Simulation summary

We ran r2SCAN meta-GGA on CsCl-type RhIn in Pm-3m and found that its computed electronic band gap is 0.0 eV. We ran r2SCAN meta-GGA on V₂YLaO₈ in I4̄m2, #119 and found that its average volume per atom is 14 Å³/atom. When V₄CrZrC₂ in Amm2, #38 (1:1 superlattice) is calculated with r2SCAN meta-GGA, the average volume per atom is 12 Å³/atom. We ran HSE06 hybrid DFT on the (011̄20) facet of Al₄CdSb₄S in R3m, #160 (Al₄Sb₄ termination above CdS, from the bulk band edges) and found that its E_vac − E_CBM is 3.7 eV.